When Ti3Nb4Mo2 (space group C2/m) is calculated with r2SCAN, the bulk modulus is 163 GPa.
We ran r2SCAN on Ca2TiSn2O8 (space group C2/m) and found that its bulk modulus is 125 GPa.
When MgIn2GeO6 (space group R3) is calculated with PBEsol, the bulk modulus is 155 GPa.
We ran r2SCAN+rVV10 on Tl3Ga5O12 (space group Cm) and found that its bulk modulus is 141 GPa.
When TeS2 (space group P2/c) is calculated with r2SCAN+D4, the bulk modulus is 14 GPa.
We ran r2SCAN+rVV10 on Ba2La4As3N2 (space group I4/mmm) and found that its bulk modulus is 60 GPa.
We ran r2SCAN on ScMg4Rh5 (space group P4/mmm) and found that its bulk modulus is 132 GPa.
We ran r2SCAN on CaAl7 (space group Fm-3m) and found that its bulk modulus is 72 GPa.
When SrMg2Cu2 (space group I4/mmm) is calculated with PBEsol, the bulk modulus is 47 GPa.
When KLuW2O8 (space group C2/c) is calculated with r2SCAN, the bulk modulus is 105 GPa.
When Nb2WTe6 (space group C2/m) is calculated with r2SCAN+rVV10, the bulk modulus is 38 GPa.
When YNiGa6 (space group P4/mmm) is calculated with r2SCAN, the bulk modulus is 93 GPa.
When CaAuIn (space group P-62m) is calculated with r2SCAN, the bulk modulus is 63 GPa.
We ran r2SCAN on Y4NO3 (space group Pm-3m) and found that its bulk modulus is 166 GPa.
We ran r2SCAN on T2-MgAl2C2 (space group P-3m1) and found that its bulk modulus is 144 GPa.
When Al2SnO5 (space group Cmcm) is calculated with r2SCAN, the bulk modulus is 187 GPa.
When Mg4Pd5Sb4 (space group P-43m) is calculated with r2SCAN+rVV10, the bulk modulus is 100 GPa.
When Cs2Cu3TiF12 (space group P21/c) is calculated with r2SCAN, the bulk modulus is 32 GPa.
We ran r2SCAN on SrCaMg2Si2 (space group P-3m1) and found that its bulk modulus is 45 GPa.
We ran r2SCAN on Ta2GaB (space group P63/mmc) and found that its bulk modulus is 187 GPa.
We ran r2SCAN on VReN3 (space group Cmcm) and found that its bulk modulus is 285 GPa.
We ran r2SCAN on Mn2IrPd (space group I4/mmm) and found that its bulk modulus is 167 GPa.
When PtCu2 (space group I41/amd) is calculated with r2SCAN, the bulk modulus is 198 GPa.
When LaFe2GeP (space group I4mm) is calculated with r2SCAN, the bulk modulus is 88 GPa.